DFT results

MACE-MPA-0 (machine-learned potential) predicts that Ta2RuN3 (P-62m, No. 189) has a unit cell volume of 66.35 Å³ and a number of formula units Z of 1.
r2SCAN+rVV10 gives C16H13NO5S2Se (P21, No. 4) a conventional cell volume of 772.9 Å³, a number of atoms in the cell of 76 and a volume per atom of 10.17 Å³.
SevenNet-0 (machine-learned potential) predicts that Al6P5As (P3m1, No. 156) has a unit cell volume (12 atoms) of 255.0 Å³.
AM05 gives quaternary Heusler MnCoNiSn a cell volume V of 208.8 Å³ and a number of formula units Z of 4.
DFT (r2SCAN) predicts that RbSc4S6 (P21/m, No. 11) has a volume of the conventional unit cell of 529.3 Å³, a number of atoms in the cell of 22 and a volume per atom of 24.06 Å³.
LAK predicts that Ba2SrCa (F-43m) has a volume of the unit cell of 934.5 Å³ and a number of formula units Z of 4.
RPBE predicts that GeSiO4 (Cmmm) has a conventional cell volume of 109.5 Å³ and a number of formula units Z of 2.
DFT (PBEsol) predicts that Fe7Pt8Ni (Cmmm, No. 65) has a unit cell volume (Z = 2) of 426.6 Å³.
PET-OMat-S (machine-learned potential) predicts that CrHgO2 (R-3m) has a cell volume (hexagonal axes, 12 atoms) of 164.5 Å³.
DFT (r2SCAN) gives Zr19C16As4 (C2/m, No. 12) a unit cell volume (78 atoms) of 1118 Å³.
DFT (r2SCAN) predicts that Zr3IrCu2Al3 (P-62m, No. 189) has a conventional cell volume of 151.7 Å³, a number of atoms in the cell of 9 and a volume per atom of 16.86 Å³.
DFT (LDA) gives NpOs2Si2 (I4/mmm, No. 139) a volume of the unit cell (Z = 2) of 159.3 Å³.
DFT (r2SCAN) gives anti-CdI2-type dititanium oxide (P-3m1, No. 164) a unit cell volume (3 atoms) of 36.32 Å³.
DFT (LDA) gives Mg2CdZnS4 (Amm2, No. 38) a unit-cell volume of 345.6 Å³ and a number of atoms in the cell of 16.
hybrid DFT (HSE06) gives Hf3S (I-4, No. 82) a conventional cell volume of 604.6 Å³ and a number of formula units Z of 8.
MACE-MPA-0 (machine-learned potential) gives YGa2AlN4 (Pm, No. 6) a unit cell volume of 103.4 Å³ and a number of formula units Z of 1.
DFT (r2SCAN) predicts that La2SnS5 (Pbam, No. 55) has a cell volume V of 364.5 Å³ and a number of formula units Z of 2.
r2SCAN0 gives Tl2TeI6 (P21/c, No. 14) a volume of the unit cell of 761.4 Å³, a number of formula units Z of 2 and a volume per atom of 42.30 Å³.
HSE06+D3(BJ) predicts that zinc gallium telluride (ZnGa2Te4) (R-3m, No. 166) has a unit-cell volume (hexagonal axes) of 596.1 Å³ and a number of formula units Z of 3.
r2SCAN+D4 gives Li2Ag4Te3 (P2/c) a cell volume V (Z = 2) of 425.0 Å³.
DFT (r2SCAN) predicts that La3Te2S (I4/mmm) has a volume of the unit cell (12 atoms) of 377.7 Å³.
DFT (LDA) gives In2NP (P-3m1, No. 164) a unit cell volume of 64.97 Å³ and a number of atoms in the cell of 4.
r2SCAN+D3(BJ)-ATM gives YAlV2O8 (I-4, No. 82) a unit-cell volume of 251.0 Å³, a number of formula units Z of 2 and a volume per atom of 10.46 Å³.
DFT (PBEsol) gives FrCs3Br4 (Cmmm, No. 65) a unit cell volume of 756.3 Å³, a number of atoms in the cell of 16 and a volume per atom of 47.27 Å³.
vdW-DF-C09 predicts that Rh5PtAl6 (Cmmm, No. 65) has a conventional cell volume (24 atoms) of 325.2 Å³.
DFT (r2SCAN) gives K2VO2(PO4) (P21/c, No. 14) a conventional cell volume of 646.4 Å³ and a number of formula units Z of 4.
DFT (LDA) gives trigonal Se (P3221) a volume of the conventional unit cell of 69.20 Å³, a number of atoms in the cell of 3 and a volume per atom of 23.07 Å³.
DFT (r2SCAN) predicts that Li9Mg2ZnO3 (P-3m1, No. 164) has a unit cell volume of 198.2 Å³, a number of atoms in the cell of 15 and a volume per atom of 13.21 Å³.
optPBE-vdW gives ordered Sn0.2Ge0.4Si0.4 (Cm, No. 8) a conventional cell volume (20 atoms) of 494.8 Å³.
PET-OMATPES (a learned potential that was trained on r2SCAN), at its own relaxed structure and not DFT's gives orthorhombic heptachromium tricarbide a unit cell volume of 368.8 Å³ and a number of atoms in the cell of 40.
PET-OMat-S+D3(BJ) (machine-learned potential) predicts that ScBi3Se4Te2 (Cm, No. 8) has a unit cell volume of 579.3 Å³ and a number of formula units Z of 2.
r2SCAN+rVV10 gives GeO2N (Pm) a volume of the unit cell (Z = 2) of 113.3 Å³.